Simulation summary

Cr3Cd2O8 (P-1) was studied in r2SCAN+U, where its mean electron effective mass equals 4.60 m_e.
Within r2SCAN meta-GGA, Ga7N2P5 (I-4m2) ([001] axis strained uniaxially by +2.25%) is found to have a mean transverse strain of -0.662 %.
BaCoOS (Cmcm) was studied in r2SCAN meta-GGA, where its elastic constant (C11) equals 126 GPa, its elastic constant (C12) equals 60.9 GPa, its elastic constant (C13) equals 22.6 GPa, its elastic constant (C22) equals 103 GPa, its elastic constant (C23) equals 32.1 GPa and its elastic constant (C33) equals 151 GPa.
Within r2SCAN meta-GGA, Al3NAs2 (I-4m2) (-1.5% uniaxial strain along [110]) is found to have a lattice constant a of 3.705 Å, a lattice constant c of 15.41 Å, a density of 3.844 g/cm³, a mean distance to the nearest neighbour of 2.209 Å, a shortest distance from Al to its first shell of neighbours of 2.035 Å and a longest distance from Al to its first shell of neighbours of 2.384 Å.
Within r2SCAN meta-GGA, Ga6FeLa2 (Fm-3m) is found to have a magnetisation of 0.17 T and a spin polarisation at Fermi level of -14 %.
Within r2SCAN meta-GGA, Ag2PtY5 (Pbam) is found to have an electrons per atom (filled shells, Y 4d) of 2.1, a band centre from the Fermi level (filled shells, Y 4d) of -1.70 eV, an electrons per atom (filled shells, Pt 5d) of 8.9, a band centre from the Fermi level (filled shells, Pt 5d) of -3.87 eV, an electrons per atom (filled shells, Ag 4d) of 9.7 and a band centre from the Fermi level (filled shells, Ag 4d) of -5.18 eV.
Within r2SCAN meta-GGA, SrSO4 (P6422) (at 600 K) is found to have a frequency below which heat is carried (50%) of 48 cm-1.
SnPd8As2 (C2/m) was studied in r2SCAN meta-GGA, where its states at the Fermi level per eV per atom of its element (Pd 4d) equals 0.27, its states at the Fermi level per eV per atom of its element (Sn 5s) equals 0.080, its states at the Fermi level per eV per atom of its element (Sn 5p) equals 0.36, its states at the Fermi level per eV per atom of its element (As 4s) equals 0.054 and its states at the Fermi level per eV per atom of its element (As 4p) equals 0.46.
Pt2Ga (Pnma) was studied in r2SCAN meta-GGA, where its width of hyperbolic range equals 0.00 eV and its mean interband ε2 from 800 to 2500 nm equals 39.
barysilite (MnPb8Si6O21) (300 K) was studied in r2SCAN+U, where its lattice thermal conductivity equals 0.72 W/(m K), its isotopically pure lattice thermal conductivity equals 0.72 W/(m K), its lattice thermal conductivity in 100 nm grains equals 0.69 W/(m K), its lattice thermal diffusivity equals 0.35 mm²/s, its isochoric heat capacity equals 2.04 MJ/(m³ K) and its heat capacity weighted anharmonic linewidth percent of frequency equals 6.8.
Ca2PdH6 (I4/mmm) was studied in r2SCAN meta-GGA, where its electrons per atom (filled shells, Pd 4d) equals 9.2, its band centre from the Fermi level (filled shells, Pd 4d) equals -4.57 eV, its electrons per atom (filled shells, H 1s) equals 1.4 and its band centre from the Fermi level (filled shells, H 1s) equals -4.65 eV.
Within r2SCAN meta-GGA, RuBiO4 (Pc) is found to have a shear modulus of 47.7 GPa, a Young's modulus of 128 GPa, a Poisson ratio of 0.35, a density of 8.20 g/cm³, a hydrostatic bulk modulus of 132 GPa and a universal anisotropy index of 3.8.
Within r2SCAN+U, FeYTeO6 (P-31c) is found to have an electron mass (in the ab plane) of 13 m_e.
Within r2SCAN meta-GGA, Cu2SrGe2 (I4/mmm) is found to have a reflectance (450 nm) of 43 %, a reflectance (550 nm) of 39 %, a reflectance (633 nm) of 34 % and a reflectance (650 nm) of 33 %.
Within r2SCAN with HSE06 band edges, Mg_i in WMg3N4 (Pmn2_1) (defect formation energy minimized over growth conditions) is found to have a formation energy with Fermi level in mid gap of 2.59 eV.
Within r2SCAN+U, NiIn2TiO6 (R3) is found to have a field gradient Vzz (Ni) of 0.172 ×10²¹ V/m², a field gradient's asymmetry (Ni) of 0.00, a quadrupole coupling size (Ni) of 0.672 MHz, a highest NQR line (Ni) of 0.336 MHz, a field gradient Vzz (Ti) of 1.48 ×10²¹ V/m² and a field gradient's asymmetry (Ti) of 0.00.